vdW-DF2 predicts that the (100) surface plane of tetragonal LaPt2ZnSi (P4/nmm, tetragonal) (4.2 Å film) (remark: doubtful: it includes the strain energy of another functional's geometry) has a surface energy γ of 0.80 J m⁻².

r²SCAN+U gives orthorhombic AgMnAuO4 (Imma, orthorhombic) an energy above the ground-state hull of 112 meV/atom, a ρ of 7.97 g/cm³ and a formation energy per atom including spin-orbit coupling of -0.856 eV/atom.

HSE06 + SOC predicts that CB electrons in monoclinic Cu2HgSnSe2S2 (C2, monoclinic) has a 900 K Seebeck coefficient when doped to 1e+18 carriers per cubic centimeter of -226 uV/K, a 900 K Seebeck coefficient when doped to 1e+19 carriers per cubic centimeter of -167 uV/K and a 900 K Seebeck coefficient when doped to 1e+20 carriers per cubic centimeter of -80 uV/K.

r²SCAN+rVV10 with HSE06 band edges gives InSe (0001) [P-6m2]/MgAl2C2 (0001) a barrier height for holes going from the film to the substrate of -1.11 eV and a barrier height for electrons going from the substrate to the film of -2.53 eV.

DFT (r2SCAN) predicts that Hf2Zn2GeSi (Pmn21) has a ΔEf of -0.47 eV/atom.

MN15-L gives tetragonal MnGaSn (I4/mmm, tetragonal) (spins ferromagnetic) a D(E) averaged from about 0.4 eV below to about 0.4 eV above EF of 0.407 states/eV per atom, a spin polarization near EF of -30.25 % and a largest on-site spin moment of 3.642 μB.

DFT (r2SCAN) predicts that tetragonal HfZrSi2O8 (I-4m2, tetragonal) (remark: signs depend on the cell's orientation) has a r51^ion of 0.15 pm/V and a r13^ion of -0.06 pm/V.

SevenNet-0 (machine-learned potential) gives triclinic Ba2HfBiO6 (P-1, triclinic) (remark: doubtful) a ΔEf of -2.60 eV/atom.

DFT (r2SCAN) predicts that AlZr4N3 (P63/mmc) has a modulus of rigidity of 123 GPa, a Young modulus of 303 GPa, a lateral contraction ratio ν of 0.23, a ρ of 6.34 g/cm³, a bulk modulus B of 190 GPa and a universal elastic anisotropy index of 0.09.

r²SCAN+rVV10 predicts that monoclinic Ba2P2Se6 (P2_1/c, monoclinic) has a computed electronic band gap of 2.54 eV.

DFT (r2SCAN) predicts that tetragonal AgZn (I4_1/amd, tetragonal) has an incompressibility of 105 GPa.

PET-OMAD-S (machine-learned potential) predicts that tetragonal MoZn2Al (P4/mmm, tetragonal) (+3% shear strain between [100] and [001]) has a lowest optical phonon frequency at Γ (imaginary shown as negative) of 167.8 cm⁻¹.

DFT (r2SCAN) gives monoclinic Mg8Ag2Au (C2/m, monoclinic) a ρλ along the worst axis of 16.1 ×10⁻¹⁶ Ω m².

PET-OMat-S (machine-learned potential) predicts that cubic ZrIrAs (P-43m, cubic) has an incompressibility of 134 GPa.

DFT (r2SCAN) gives cubic Nb6FeSn (Pm-3, cubic) a modulus of rigidity of 75.8 GPa, a Young modulus of 198 GPa, a lateral contraction ratio ν of 0.31, a ρ of 8.60 g/cm³, a bulk modulus B of 171 GPa and a universal elastic anisotropy index of 0.35.

hybrid DFT (HSE06) predicts that tetragonal Ga2Se5 (I4/m, tetragonal) has a computed electronic band gap of 2.28 eV.

r²SCAN+rVV10 gives BaUP2S8 (P42/mbc) (at 600 K) a phonon frequency below which 50% of the heat is carried of 29 cm⁻¹ and a phonon frequency below which 90% of the heat is carried of 60 cm⁻¹.

DFT (r2SCAN) predicts that hexagonal ScTi2B2N2 (P-6m2, hexagonal) has an incompressibility of 253 GPa.

rVV10 predicts that trigonal TaPtS3Se (P3m1, trigonal) has a lowest optical phonon frequency at Γ (imaginary shown as negative) of 26.50 cm⁻¹.

DFT (r2SCAN) gives orthorhombic TiNiZn (Cmcm, orthorhombic) a bare intraband plasma frequency ħω_p of 2.99 eV, a lowest of the three principal unscreened plasma energies of 2.82 eV, a lowest bulk plasmon energy of 14.83 eV, a LSPR quality factor −ε′/ε″ (λ = 633 nm) of 0.02, an αs (opaque sample) of 42 % and a visible light transmittance of a 10 nm film of 21 %.

DFT (r2SCAN) gives orthorhombic CrB4 (Immm, orthorhombic) a Re(ε) at 633 nm of 14 and an ε2 at 633 nm of 17.

hybrid DFT (HSE06) gives orthorhombic CsAgHfTe3 (Cmcm, orthorhombic) a computed electronic band gap of 0.36 eV.

DFT (r2SCAN) predicts that orthorhombic Hf2ZrPtAu2Al3 (Amm2, orthorhombic) has an average interband ε₂ between 800 and 2500 nm of 31.

DFT (r2SCAN) gives amorphous aluminum silicon boron oxynitride (Si/(Al+Si+B) = 0.19, B/(Al+Si+B) = 0.11, N/(N+O) = 0.36) (remark: a learned potential made the glass) a total dielectric constant (electronic + ionic) of 7.758.

r²SCAN + SOC gives MnSO3 (R-3) a magnetocrystalline anisotropy constant of -0.073 MJ/m³ and a magneto-crystalline anisotropy energy E_MCA of -0.029 meV per magnetic atom.

r²SCAN+rVV10 predicts that monoclinic C2H10MgN8O4 (P2_1/c, monoclinic) has an electron effective mass of 6.70 mₑ.

r²SCAN shifted to the HSE06 gap gives Li2SbAsS4 (Imma) a computed E_onset − Eg of 0.41 eV, a direct absorption onset at α = 10 μm⁻¹ of 2.46 eV, a direct optical absorption coefficient α at λ = 589 nm of 4.7 per μm and a theoretical maximum power conversion efficiency of a 0.5 μm thick solar cell from direct absorption of 16.3 %.

HSE06 + SOC predicts that orthorhombic Cd2ZnTe2Se (Cmc2_1, orthorhombic) has a ratio of a-axis electrical conductivity to relaxation time at 900 K without doping of 0.00029 ×10¹⁸ per Ω m s, an intrinsic b-axis conductivity per unit relaxation time (σb/τ) at T = 900 K of 0.00027 ×10¹⁸ per Ω m s and a σcc/τ at zero doping and T = 900 K of 0.00030 ×10¹⁸ per Ω m s.

DFT (r2SCAN) gives monoclinic Pd8InSe2 (Cm, monoclinic) a zz component of the In electric-field-gradient tensor in its principal axis system of 11.9 ×10²¹ V/m², an In quadrupolar asymmetry parameter ηQ of 0.26, an In quadrupolar coupling magnitude of 221 MHz, a highest In NQR frequency of 36.7 MHz, a zz component of the Se electric-field-gradient tensor in its principal axis system of 4.31 ×10²¹ V/m² and a Se quadrupolar asymmetry parameter ηQ of 0.64.

r²SCAN+rVV10 gives monoclinic GeAsP (P2_1, monoclinic) an electron effective mass of 0.28 mₑ.

DFT (r2SCAN) predicts that C on N's site next to C on N's site in BN (F-43m) has an E_bind for C_N× + C_N• ⇌ (C_N-C_N)• (energy cost of separating the pair) of 1.10 eV, an E_bind for C_N× + C_N× ⇌ (C_N-C_N)× (energy cost of separating the pair) of 1.12 eV, an E_bind for C_N′ + C_N× ⇌ (C_N-C_N)′ (energy cost of separating the pair) of 0.58 eV and an E_bind for C_N′ + C_N′ ⇌ (C_N-C_N)′′ (energy cost of separating the pair) of -0.81 eV.

DFT (r2SCAN) gives the (101) surface plane of tetragonal Ba3Ti2O6 (I4/mmm, tetragonal) (11.7 Å film) an average nearest-neighbor distance ⟨dNN⟩ of 2.149 Å, a distance between the top and bottom atomic planes of the slab of 11.15 Å and a minimum interatomic distance of 1.781 Å.